DFT results

r2SCAN+U shifted to the HSE06 gap gives Mo2TiSr3O9 (C2) a refractive index at 589 nm (at 37° from a) of 0.73, a refractive index at 589 nm (along b) of 1.98 and a refractive index at 589 nm (at 36° from c) of 2.11.

r2SCAN+U shifted to the HSE06 gap gives RbNa2MoF6 (Pnnm) a refractive index at 589 nm (along a) of 1.48, a refractive index at 589 nm (along b) of 1.48 and a refractive index at 589 nm (along c) of 1.47.

r2SCAN shifted to the HSE06 gap predicts that alpha-ruthenium tetraphosphide has a refractive index at 589 nm (at 32° from a) of 4.08, a refractive index at 589 nm (at 42° from c) of 4.36 and a refractive index at 589 nm (along b) of 4.47.

r2SCAN shifted to the HSE06 gap predicts that GaInK2O4 (I-4) has a refractive index at 589 nm (across c) of 1.79 and a refractive index at 589 nm (along c) of 1.75.